Computed values

Calculations on BaCaSn (Pnma, orthorhombic) with PET-OMat-S (machine-learned potential) yield a cell volume of 462.0 Å³ and a number of formula units Z of 4. With PBEsol+D3(BJ), we obtain for AsNO (Cc) a unit cell volume (Z = 4) of 171.5 Å³. With Stillinger-Weber (force field), we obtain for Hg2SeTe (I212121) a unit-cell volume (32 atoms) of 986.3 Å³. With r²SCAN+rVV10, we obtain for NaCa3N (P63/mmc) a unit cell volume of 297.7 Å³ and a number of formula units Z of 2. With DFT (r2SCAN), we obtain for Si3Ge (C2/m) a unit cell volume (16 atoms) of 331.6 Å³. With rev-vdW-DF2, we obtain for SnZnSeTe (P21/m) a cell volume of 221.5 Å³ and a number of atoms in the cell of 8. With PBE+D3(BJ), we obtain for Cd2In (I4/mmm, tetragonal) a unit cell volume (6 atoms) of 141.8 Å³ and a volume per atom of 23.63 Å³. With DFT (r2SCAN), we obtain for ErHSe (P-6m2, hexagonal) a cell volume (Z = 1) of 48.06 Å³. Calculations on Zn3In2Te6 (C2) with r²SCAN+rVV10 yield a unit cell volume (Z = 2) of 693.2 Å³ and a volume per atom of 31.51 Å³. With DFT (r2SCAN), we obtain for Ti3Al (P63/mmc, hexagonal) a cell volume (Z = 2) of 132.5 Å³ and a volume per atom of 16.56 Å³. Calculations on Nb2Si (P63/mmc) with DFT-PBEsol yield a volume of the unit cell of 95.37 Å³ and a number of formula units Z of 2. With r²SCAN+rVV10, we obtain for BaAg2SnTe4 (I222, orthorhombic) a cell volume V (16 atoms) of 536.2 Å³. Calculations on W2MnCoB2 (Pmn21, orthorhombic) with DFT (r2SCAN) yield a unit-cell volume (12 atoms) of 124.8 Å³ and a volume per atom of 10.40 Å³. With DFT (r2SCAN), we obtain for Cu7GaSi2 (I4/mmm) a unit cell volume of 262.5 Å³ and a number of formula units Z of 2. Calculations on Cu3Ga2Al (P4/mmm, tetragonal) with DFT (r2SCAN) yield a unit cell volume of 79.87 Å³ and a number of formula units Z of 1. Calculations on Ga3AlSb3As (Pm, monoclinic) with MACE-MPA-0 (machine-learned potential) yield a unit-cell volume of 226.2 Å³ and a number of formula units Z of 1.